Simulation summary

DFT (r2SCAN) predicts that 119Sn Mössbauer spectroscopy of monoclinic Sr₂Mn₂SnO₈ [C2/m] has a tin isomer shift referenced to SnO₂ or CaSnO₃ of 0.27 mm/s, a Mössbauer quadrupole splitting of tin of -1.08 mm/s, a zz component of the Sn electric-field-gradient tensor in its principal axis system of 11.6 ×10²¹ V/m² and a quadrupole asymmetry parameter for tin of 0.88.

DFT (r2SCAN) gives monoclinic Ca₈In₂Bi [C2/m] a G of 13.8 GPa, an E of 35.0 GPa, a Poisson's ratio σ of 0.27, a calculated density of 3.37 g/cm3, a modulus of hydrostatic compression of 23.1 GPa and a universal anisotropy index (5G_V/GR + KV/KR − 6) of 2.8.